Calculations on CePmO₂I₂ in P4mm with r2SCAN+rVV10 yield a NN Pm–O separation of 2.33 Å, a NN Ce–O separation of 2.35 Å, a NN Pm–I separation of 3.43 Å and a NN Ce–I separation of 3.44 Å.